DFT results

At the r2SCAN with HSE06 band edges level, a magnesium antisite on the indium site in Mg2InPN4 (Pmn2_1) (reservoirs: phases into which the host would decompose) (remark: further charges may be stable) shows a formation energy in the +1 charge state with the Fermi level at the valence band maximum of 1.90 eV, a formation energy in the 0 charge state with the Fermi level at the valence band maximum of 1.25 eV and a formation energy in the -1 charge state with the Fermi level at the valence band maximum of 1.97 eV.